- Al2 As8 Ga5 In1 (space group C2, #5): r2SCAN+rVV10 unit-cell volume 742.7 Å³, number of formula units Z 2
- Cd2 Hg2 S1 Se1 Te2 (space group Pm, #6): Stillinger-Weber (force field) unit-cell volume (8 atoms) 239.1 Å³, volume per atom 29.89 Å³
- PdZn2 (space group Cmm2): r²SCAN unit-cell volume 671.0 Å³, number of formula units Z 16
- ScPtAu (space group I4mm): TM unit-cell volume 104.4 Å³, number of atoms in the cell 6
- Al1 Ga2 N3 (space group P31m, #157): r²SCAN unit-cell volume 132.6 Å³, number of atoms in the cell 12
- Ag3 Ba2 Li1 Sn4 (space group P-4m2, #115): r²SCAN unit-cell volume 268.3 Å³, number of atoms in the cell 10
- Au1 Hf1 Pt2 (space group P4/mmm, #123): GGA-PBEsol unit-cell volume (Z = 1) 67.11 Å³
- B2 Co2 Ta1 (space group Fmmm, #69): r²SCAN unit-cell volume 189.5 Å³, number of formula units Z 4, volume per atom 9.474 Å³